Within r2SCAN, tetragonal Y$_2$Ni$_3$AlGe$_4$ (space group P$\bar{4}$m2) is found to have a unit cell volume (Z = 1) of 163.2 Å³.
Within r2SCAN, orthorhombic WCuAl (space group Fmmm) is found to have a cell volume of 340.5 Å³ and a number of atoms in the cell of 24.
Within r2SCAN, hexagonal HfNiAs (space group P6$_3$/mmc) is found to have a volume of the unit cell (12 atoms) of 193.4 Å³.
Within rigid-ion Morse (force field), orthorhombic MgTi$_2$O$_5$ (magnesium dititanate) (space group Cmc2$_1$) (remark: doubtful: it relaxed to a cell whose proportions differ from the given one's by over 8%) is found to have a cell volume V of 380.0 Å³ and a number of formula units Z of 4.
Within r2SCAN, cubic Li$_3$HSe (space group Pm$\bar{3}$m) is found to have a volume of the conventional unit cell of 60.90 Å³ and a number of formula units Z of 1.
Within r2SCAN+rVV10, orthorhombic RbCuPaS$_3$ (space group Cmcm) is found to have a cell volume (24 atoms) of 598.8 Å³ and a volume per atom of 24.95 Å³.
orthorhombic TaC (tantalum carbide) (space group Cmcm) was studied in r2SCAN, where its cell volume V (Z = 4) equals 98.30 Å³ and its volume per atom equals 12.29 Å³.
Within r2SCAN, cubic NbCo$_5$ (space group F$\bar{4}$3m) is found to have a volume of the conventional unit cell (Z = 4) of 287.8 Å³ and a volume per atom of 11.99 Å³.
Within MACE-MPA-0+D3(BJ) (machine-learned potential), rhombohedral InAlO$_3$ (space group R$\bar{3}$c) is found to have a unit cell volume (hexagonal axes, 30 atoms) of 301.1 Å³.
rhombohedral ordered PbCdS$_{1.5}$Se$_{0.5}$ (space group R$\bar{3}$m) was studied in LDA, where its unit cell volume (hexagonal axes, 24 atoms) equals 540.4 Å³.
Within PET-OMat-S+D3(BJ) (machine-learned potential), trigonal InAlN$_2$ (space group P3m1) is found to have a conventional cell volume of 155.8 Å³, a number of formula units Z of 3 and a volume per atom of 12.98 Å³.
β-Si3N4 (space group P63/m) was studied in PBEsol, where its unit-cell volume equals 146.7 Å³, its number of atoms in the cell equals 14 and its volume per atom equals 10.48 Å³.
Within r2SCAN, tetragonal CsBr$_2$F (space group P4mm) is found to have a cell volume of 134.8 Å³ and a number of formula units Z of 1.
trigonal Lu$_2$Ge$_2$O$_5$ (space group P$\bar{3}$m1) was studied in rVV10, where its volume of the conventional unit cell (9 atoms) equals 130.8 Å³.
orthorhombic BaP (space group Immm) was studied in B1WC, where its conventional cell volume (Z = 4) equals 270.3 Å³.
Within SOGGA, rhombohedral ordered Ga$_{0.5}$Al$_{0.5}$As (space group R$\bar{3}$m) is found to have a volume of the conventional unit cell (hexagonal axes, 12 atoms) of 218.8 Å³.